{"compound": "rhombohedral Sc2IrZn16", "space_group": "No. 160", "method": "r2SCAN meta-GGA", "electrons per atom (filled shells, Sc 3d)": 2.3, "band centre from the Fermi level (filled shells, Sc 3d) [eV]": -1.67, "electrons per atom (filled shells, Ir 5d)": 8.6, "band centre from the Fermi level (filled shells, Ir 5d) [eV]": -2.61, "electrons per atom (filled shells, Zn 3d)": 10, "band centre from the Fermi level (filled shells, Zn 3d) [eV]": -7.82}
{"compound": "monoclinic ordered Mg0.4Zn0.6O", "space_group": "No. 8", "system": "keeping the Cd2Zn3O5 lattice", "method": "DFT (PBEsol)", "lowest optical phonon at the zone centre (negative if imaginary) [cm⁻¹]": 109.4}
{"compound": "Ca2Al2Hf2O9", "space_group": "Pbcn", "system": "N on O's site, site 4c at 0 0.48 0.25, in the growth that favours it most", "method": "r²SCAN with HSE06 band edges", "formation energy with Fermi level at valence band top (charge 0) [eV]": 2.28, "formation energy with Fermi level at valence band top (charge -1) [eV]": 4.77}
{"compound": "tetragonal La5NiAg4", "space_group": "No. 123", "method": "r2SCAN meta-GGA", "density [g/cm³]": 7.42}
{"compound": "Sc2Bi4O9", "space_group": "C2/m", "method": "HSE06 hybrid DFT", "theoretical band gap [eV]": 1.77}
{"compound": "triclinic bis(thiourea) cadmium thiocyanate (Cd(CH4N2S)2(SCN)2)", "space_group": "No. 2", "method": "r²SCAN+rVV10", "elastic constant (C24) [GPa]": -3.9, "elastic constant (C25) [GPa]": 2.1, "elastic constant (C26) [GPa]": -6.8, "elastic constant (C34) [GPa]": -3.0, "elastic constant (C35) [GPa]": 3.2, "elastic constant (C36) [GPa]": -10.1}
{"compound": "monoclinic TlThF5", "space_group": "No. 14", "method": "r2SCAN meta-GGA", "electron effective mass [electron masses]": 2.20}
{"compound": "monoclinic La4ZnAl", "space_group": "No. 12", "method": "r2SCAN meta-GGA", "electrons per atom (filled shells, Al 3p)": 1.9, "band centre from the Fermi level (filled shells, Al 3p) [eV]": -1.50}